Calculated properties

1. In1 Ni2 Sn1 [Pmm2]: r2SCAN incompressibility 123 GPa
2. Ni2Pd13 [P-1]: r2SCAN incompressibility 181 GPa
3. Ag1 Cu3 Pd5 [I-4m2]: PET-OMAD-S (machine-learned potential) incompressibility 136 GPa
4. alpha-CoI$_{2}$: r2SCAN+U+rVV10 incompressibility 22 GPa